Computed values

| Crystal | Space group | System | Theory | Result |
|---|---|---|---|---|
| Bi4As2Se3 | No. 164 | uniaxial [1-100] strain of -1.5% | HSE06+D3 | lattice constant a 4.114 Å; lattice constant c 16.83 Å; density 8.156 g/cm³; mean distance to the nearest neighbour 2.859 Å; shortest distance from Se to its first shell of neighbours 2.817 Å; longest distance from Se to its first shell of neighbours 3.073 Å |
| SrZrSeO6 | No. 149 | - | G0W0+BSE | binding energy of the lowest direct exciton 0.936 eV; refractive index at 589 nm with excitons 1.964 |